Compound, Symmetry, System, Functional, Result
K3LiZr2Te6, C2/m, -, r²SCAN+rVV10, energy above the hull (EAH) 0.0 meV per atom; cohesive energy 3.81 eV atom⁻¹; density ρ 4.61 g cm⁻³; SOC-corrected formation energy -1.190 eV atom⁻¹
GdI2LaO2, P4mm, Mössbauer signal from 155Gd nuclei, r²SCAN+rVV10, δ(Gd) relative to the SmPd3 source 0.56 mm/s; Gd quadrupole coupling constant 8.10 mm/s; gadolinium electric field gradient (Vzz) 18.4 ×10²¹ V/m²; asymmetry parameter of the electric field gradient at Gd 0.00